{"compound": "Cu2NiO4", "space_group": "C2/c, no. 15", "method": "r²SCAN+U", "remark": "Some of its fitted couplings may be false, so none of these values can be relied on", "Weiss temperature [K]": -53}
{"compound": "MnCrF5", "space_group": "C2/c, no. 15", "method": "r²SCAN+U", "Weiss temperature [K]": 17, "experiment": "MnCrF5 (phase not stated): Curie-Weiss temperature = -16 K (magnetic susceptibility)"}
{"compound": "Na3MoCl6", "space_group": "P-31c, no. 163", "method": "r²SCAN+U+rVV10", "Weiss temperature [K]": -0.26}
{"compound": "FeOCl", "space_group": "Pmmn, no. 59", "method": "r²SCAN", "Weiss temperature [K]": -705}
{"compound": "Cu3Cr(PO4)4", "space_group": "Pm, no. 6", "method": "r²SCAN+U", "Weiss temperature [K]": 83}
{"compound": "trirutile Ta2VO6", "method": "r²SCAN+U", "Weiss temperature [K]": -42}
{"compound": "Al2V2O7", "space_group": "C2/c, no. 15", "method": "r²SCAN+U", "Weiss temperature [K]": 252}